DFT results

Rh2ZnGe in P4/mmm, No. 123 was studied in r²SCAN, where its conventional cell volume equals 54.29 Å³ and its number of atoms in the cell equals 4. Within r²SCAN, MnAl9Si2 in P-3m1 is found to have a conventional cell volume of 181.8 Å³, a number of formula units Z of 1 and a volume per atom of 15.15 Å³. Within r²SCAN, fayalite (Fe2SiO4) is found to have a conventional cell volume (Z = 4) of 303.8 Å³ and a volume per atom of 10.85 Å³. Within DFT-LDA, NaBaCaAgBr6 in R3, No. 146 is found to have a conventional cell volume (hexagonal axes, Z = 3) of 893.1 Å³.